PBEsol gives trigonal Al3PBi2 [No. 156] a bulk modulus K of 52 GPa.
r2SCAN+rVV10 predicts that monoclinic nickel manganese telluride NiMnTe4 [No. 10] (remark: metallic, and in good metals electrons carry most of the heat) has a Pugh's ductility index (B/G) of 2.52, a longitudinal wave speed c_L of 3.10 km/s, a transverse sound velocity of 1.58 km/s, an average speed of sound of 1.77 km/s, a θ_D of 181 K and a minimum phonon thermal conductivity of 0.41 W m-1 K-1.
r2SCAN gives La6CoPd3 [P21/c] an electronic DOS at the Fermi energy of 0.91 per eV per atom.
evGW@r2SCAN predicts that monoclinic ScSeF [No. 12] ((001) plane strained biaxially by +1.5%) has a theoretical bandgap energy of 4.15 eV.
r2SCAN predicts that orthorhombic francium rubidium fluoride Fr3RbF4 [No. 65] has an enthalpy of formation of -2.77 eV atom⁻¹.
r2SCAN+rVV10 with HSE06 band edges gives a substitutional Br impurity at the Se site in hexagonal gallium selenide GaSe [No. 187] (2g site at (0, 0, 0.35), under growth conditions most favorable to the defect) a charge-state +1 formation energy (E_F at the VB maximum) of 0.16 eV, a charge-state 0 formation energy (E_F at the VB maximum) of 1.34 eV and a charge-state -1 formation energy (E_F at the VB maximum) of 2.62 eV.
r2SCAN predicts that a neutral N vacancy defect (site 2 of 5) in monoclinic scandium indium nitride ScIn4N5 [No. 8] (simulation box of 30 atoms) has a net spin magnetization integrated over the cell of 0.985 μ_B and a max. atomic spin moment m_s of 0.078 μ_B.
r2SCAN+rVV10 with independent particles and r2SCAN+rVV10's gap, at long wavelengths gives InNb3O9 [P21] (gap: own, wavelength: 589, thickness: 500) a static refractive index in the independent-particle approximation of 2.40 and a zero-frequency birefringence at the independent-particle level of 0.021.
PBEsol predicts that tetragonal Mn-V-Rh compound MnVRh2 [No. 123] (remark: not the ground state) has an enthalpy of formation of -0.19 eV atom⁻¹.
r2SCAN predicts that monoclinic potassium gadolinium palladium oxide KGdPdO3 [No. 12] (T = 300 K) has a κ_L,a of 4.8 W m-1 K-1, a κ_L along b of 4.5 W m-1 K-1 and a κ_ph ∥ c of 1.5 W m-1 K-1.
r2SCAN predicts that tetragonal hafnium palladium antimonide Hf2PdSb3 [No. 115] has a density of 10.38 g/cm^3, a decomposition energy ΔE_d (compound minus competing phases) of 91 meV/atom, a cohesive energy (E_coh) of 4.61 eV atom⁻¹ and a DOS at the Fermi level of 0.45 per eV per atom.
r2SCAN+rVV10 with HSE06 band edges predicts that a substitutional Cl impurity at the O site in tetragonal WOF4 [No. 79] (defect formation energy minimized over growth conditions) (remark: further charges may be stable) has a charge-state +1 formation energy (E_F at the VB maximum) of -2.83 eV.
HSE06 predicts that tetragonal yttrium indium sulfide Y4InS3 [No. 139] has a mean density of states in a window of roughly ±0.4 eV centred on E_F of 0.231 states/eV per atom, a modulus of rigidity (Hill average) of 49.17 GPa, a polycrystalline Young's modulus (Hill) of 122.1 GPa, a C11 of 186.9 GPa, a C12 of 24.22 GPa and a C13 of 22.72 GPa.
r2SCAN+U predicts that triclinic magnesium hafnium vanadium oxide Mg2HfVO6 [No. 1] has an enthalpy of formation of -3.09 eV atom⁻¹.
r2SCAN predicts that NdRh4B4 [P42/nmc] (remark: without LO-TO splitting) has a highest Γ-point phonon frequency of 719 1/cm.
r2SCAN gives Rb7Au5O2 [Immm] a frequency of the highest polar LO mode of 553 1/cm.